First-principles data

crystal & symmetry & theory & clamped-ion permittivity ε$_{∞}$ computed with the r2SCAN functional \\
\hline
SrAgCuSiSe$_{4}$ & I-4 & r2SCAN & 7.17 \\